Calculations on a VPt2/Ge (110) Schottky junction with r2SCAN with HSE06 band edges (remark: this method failed its lab check) yield an n-type Schottky barrier of 0.67 eV and a p-type Schottky barrier of -0.01 eV.